Calculated properties

crystal, symmetry, system, method, remark, result
orthorhombic In₃Ga₂As₅, "Imm2, #44", -, DFT-HSE06, -, volume 26.2 Å³ per atom
monoclinic AgBi₂TaO₆, "P2₁/c, #14", -, DFT-r2SCAN, -, energy above hull 51 meV/atom; cohesive energy 5.00 eV/atom; density 9.03 g/cm³; formation energy with spin-orbit coupling -1.663 eV/atom
tetragonal CoRh₃Zn₂, "P4/mmm, #123", -, DFT-HSE06, -, computed band gap 0.00 eV
hexagonal WB₂ (0001)/orthorhombic Sr₃Sn₂O₇ (001) stack, -, -, r²SCAN+rVV10, -, shortest distance across 2.09 Å; interface dipole 1.33 eV
monoclinic RuSe₂ (ruthenium diselenide), "C2/m, #12", "2D form, number of layers: 2", HSE06+D3, -, mean distance to the nearest neighbour 2.390 Å; height between the outermost atoms 9.331 Å; mean spacing of the layers 6.032 Å
tetragonal Rb₄BiPu₃O₁₂, "I4/mmm, #139", -, DFT-r2SCAN, -, energy above hull 25 meV/atom; cohesive energy 4.87 eV/atom; density 7.53 g/cm³; formation energy with spin-orbit coupling -2.448 eV/atom
orthorhombic RuO₂F, "Pnna, #52", -, r²SCAN shifted to the HSE06 gap, -, computed onset above band gap 0.09 eV; onset of direct absorption at 10 per μm 2.50 eV; direct absorption at 589 nm 0.00 per μm; efficiency of an ideal solar cell 0.5 μm thick by direct absorption 12.5 %
rhombohedral F (fluorine), "R-3m, #166", pressurized to 4.5 GPa, BLYP+D3, without LO-TO splitting, highest zone-center phonon 905 cm⁻¹
hexagonal NbC₂ (niobium dicarbide), "P6₃/mmc, #194", -, PBEsol+DMFT, -, computed band gap 0.00 eV
triclinic Ca(H₂SO₄)₂(HSO₄)₂, "P-1, #2", -, r²SCAN+rVV10, -, gap slope with pressure 102 meV/GPa; computed gap slope with log volume -1.61 eV; computed least direct gap slope with log volume -1.54 eV; hydrostatic bulk modulus 15.8 GPa
monoclinic Re₂PCl₁₃, "P2₁/m, #11", -, r²SCAN+rVV10 shifted to the HSE06 gap, -, refractive index at long wavelengths 2.01; electronic permittivity 4.05; refractive index at 589 nm 2.11; birefringence at long wavelengths 0.189; birefringence at 589 nm 0.267; Abbe number 11
tetragonal ZrTa₂Ga₄, "I4/mmm, #139", -, DFT-r2SCAN, -, interband ε2 (0.5 eV) 60; interband ε2 (0.75 eV) 49; interband ε2 (1 eV) 33; interband ε2 (1.25 eV) 29; interband ε2 (1.5 eV) 28; interband ε2 (2 eV) 18
orthorhombic CsRbGeBrCl₃, "Imm2, #44", -, DFT-HSE06, -, density 3.211 g/cm³; mean distance to the nearest neighbour 2.858 Å; lattice constant a 5.283 Å; lattice constant b 5.489 Å; lattice constant c 17.02 Å; mean distance from Br to its nearest neighbour 2.744 Å
tetragonal WSi₂ (001)/orthorhombic P (010) interface, -, -, r²SCAN+rVV10 with HSE06 band edges, this method failed a lab check: a barrier's change between two metals on one substrate, electron barrier 0.52 eV; hole barrier -0.13 eV
Ni0.75Mn0.25WO4, P2/c, random alloy, r²SCAN+U, -, mean nearest neighbour distances (Ni–O) 2.07 Å; mean nearest neighbour distances (Mn–O) 2.14 Å
monoclinic FeO (iron(II) oxide), "C2/c, #15", -, G0W0@HSE06, -, least direct gap within one spin by G0W0 from HSE06 2.39 eV; splitting of the conduction edge between the spins by G0W0 from HSE06 0.00 eV; band gap by G0W0 from HSE06 2.39 eV; splitting of the valence edge between the spins by G0W0 from HSE06 0.00 eV
orthorhombic Li₂BeSiO₄ (lithium beryllium silicate), "C222₁, #20", -, DFT-r2SCAN, -, strongest infrared line 908 cm-1; strongest infrared line's intensity 619 km/mol; total infrared intensity 5362 km/mol; highest polar longitudinal frequency 1079 cm-1
Ga2Se5, I4/m, -, HSE06+D3, -, computed least direct gap 2.39 eV; computed band gap with spin-orbit coupling 2.26 eV; density 5.52 g/cm³; energy above competing phases 44 meV/atom
orthorhombic Ba₂Pt₅Au₅, "Pmmm, #47", -, DFT-r2SCAN, -, mean Bader basin volume (Ba) 23.4 Å³; mean Bader basin volume (Pt) 20.6 Å³; mean Bader basin volume (Au) 19.5 Å³
Pd2Se3, R-3m, -, DFT-HSE06, doubtful: it includes the strain energy of another functional's geometry, formation energy -0.25 eV per atom
AcHS, P63/mmc, -, DFT-HSE06, -, computed least direct gap 3.56 eV; computed band gap with spin-orbit coupling 3.30 eV; computed least direct gap with spin-orbit coupling 3.56 eV
α-potassium tetrabromozincate, -, -, r²SCAN+rVV10, -, shear modulus 4.8 GPa; Young's modulus 12.9 GPa; Poisson ratio 0.35; density 3.44 g/cm³; hydrostatic bulk modulus 14.2 GPa; universal anisotropy index 7.0
cubic BaMg₃Pd, "Pm-3m, #221", -, DFT-r2SCAN, -, states at the Fermi level per eV per atom of its element (Ba 5d) 1.45; states at the Fermi level per eV per atom of its element (Pd 4d) 0.085
tetragonal Y₂RhPd₃Ga₄, "P-4m2, #115", -, DFT-r2SCAN, -, shear modulus 24.4 GPa; Young's modulus 68.7 GPa; Poisson ratio 0.41; density 8.06 g/cm³; hydrostatic bulk modulus 125 GPa; universal anisotropy index 2.2
monoclinic CaTiSiO₅ (calcium titanium silicate), "C2/c, #15", silicon-on-titanium antisite defect, r²SCAN with HSE06 band edges, -, zero phonon line (electron capture at charge +1) 3.26 eV; relaxation energy (electron capture at charge +1) 1.48 eV; mean phonon energy (electron capture at charge +1) 69 meV; lower bound on the Huang Rhys factor (electron capture at charge +1) 21.3; classical barrier to nonradiative capture (electron capture at charge +1) 0.54 eV; emission peak if radiative (electron capture at charge +1) 1.78 eV
P63/mmc Ti2AlN(0001) on Fd-3m LaPt2(110), -, -, r²SCAN+rVV10, -, work of separation 3.91 J/m²; shortest distance across 2.40 Å; contact potential 1.51 eV
SrCaMnSe3, Cmcm, -, DFT-r2SCAN, -, mean spins with what they induce (Mn) 4.91 μB
orthorhombic NiSi (001)/cubic Sc₂O₃ (110) stack, -, -, r²SCAN+rVV10, -, shortest distance across 1.70 Å; interface dipole 2.32 eV
monoclinic RbKSiSeS₂, "C2/m, #12", -, r²SCAN+rVV10, -, "electrons per atom (filled shells, Rb 4p) 6.0; band centre from the valence band top (filled shells, Rb 4p) -10.23 eV; electrons per atom (filled shells, K 3p) 6.0; band centre from the valence band top (filled shells, K 3p) -13.02 eV; electrons per atom (filled shells, Si 3p) 2.2; electrons per atom (filled shells, Se 4p) 4.9"
Mg31NiO32, Pm-3m, -, r²SCAN+U, -, site moments (Ni) 1.69 μB
Dion–Jacobson layered perovskite CsLaNb₂O₇, -, holes in the valence band, r²SCAN with spin–orbit coupling, -, Seebeck coefficient at 900 K (doping 1e+18 per cm³) 821 μV/K; Seebeck coefficient at 900 K (doping 1e+19 per cm³) 623 μV/K; Seebeck coefficient at 900 K (doping 1e+20 per cm³) 425 μV/K; Seebeck coefficient at 900 K (doping 1e+21 per cm³) 230 μV/K
orthorhombic VNbO₄, "Pmma, #51", -, DFT-PBEsol, -, magnetic moment 0.33 μB per atom